Compound & Space group & System & Theory & Result \\
\hline
MnAl (manganese aluminum) & I4$_1$/amd & - & r²SCAN & hyperbolic window width 0.00 eV; mean interband ε″ (800–2500 nm) 29 \\
TiTa$_3$Ge$_2$C$_2$ & P3m1 & - & r²SCAN & ω$_p$ 4.57 eV; rms Fermi velocity ⟨v_F²⟩^(1/2) 4.92 ×10⁵ m/s; ρ$_{0λ}$ product 13.5 ×10⁻¹⁶ Ω m²; lowest Drude plasma frequency 3.63 eV; highest plasma frequency ω$_p$ in any direction 4.98 eV; electrical resistivity times electron mean free path (ρ·λ) for transport along the best axis 11.2 ×10⁻¹⁶ Ω m² \\
Na$_2$Li$_3$TlBr$_6$ & C2/m & - & r²SCAN+rVV10 & computed E$_g$^dir 3.96 eV; computed band-gap energy (incl. SOC) 2.99 eV \\
FeIrGa & P$\bar{6}$2m & (10$\bar{1}$0) slab, film 4.1 angstroms in thickness & PBEsol+SOC & net magnetic moment μ 1.04 μB/atom \\